BaMg2Pt3 (P6/mmm); r²SCAN; electric field gradient asymmetry η at the barium nucleus: 0.00; Vzz(Mg): -2.54 ×10²¹ V/m²; electric field gradient asymmetry η at the magnesium nucleus: 0.00
ordered K0.25Na0.75CdF3 (#204); r²SCAN; electric field gradient asymmetry η at the cadmium nucleus: 0.00; Vzz(F): 6.76 ×10²¹ V/m²; electric field gradient asymmetry η at the fluorine nucleus: 0.23
Al9Hf2Ir3 (#63); r²SCAN; electric field gradient asymmetry η at the hafnium nucleus: 0.24
N2PSr6 (#148); r2SCAN+rVV10; electric field gradient asymmetry η at the nitrogen nucleus: 0.00
LaMgIrSi2 (I-4m2); r²SCAN; electric field gradient asymmetry η at the lanthanum nucleus: 0.00; Vzz(Mg): 0.31 ×10²¹ V/m²; electric field gradient asymmetry η at the magnesium nucleus: 0.00
Ba5Au2Zn (I4/mcm); r²SCAN; electric field gradient asymmetry η at the zinc nucleus: 0.00
B2Ir3Yb (#191); r²SCAN; electric field gradient asymmetry η at the boron nucleus: 0.02
AlBaMg2Pt (#123); r²SCAN; electric field gradient asymmetry η at the barium nucleus: 0.00; Vzz(Mg): -4.54 ×10²¹ V/m²; electric field gradient asymmetry η at the magnesium nucleus: 0.14
Ti2MnCoPt2Al2 (P-4m2); r²SCAN; electric field gradient asymmetry η at the cobalt nucleus: 0.00
ordered Hf0.5Zr0.5FeIrAl (#115); r²SCAN; electric field gradient asymmetry η at the hafnium nucleus: 0.00; Vzz(Zr): 0.043 ×10²¹ V/m²; electric field gradient asymmetry η at the zirconium nucleus: 0.00
AuRaSe3Y (#63); r2SCAN+rVV10; electric field gradient asymmetry η at the radium nucleus: 0.94; Vzz(Y): 2.72 ×10²¹ V/m²; electric field gradient asymmetry η at the yttrium nucleus: 0.51
Cl5HgLiRb2 (#36); r2SCAN+rVV10; electric field gradient asymmetry η at the lithium nucleus: 0.99; magnitude of CQ(Li): 0.065 MHz; frequency of the uppermost Li NQR line: 0.038 MHz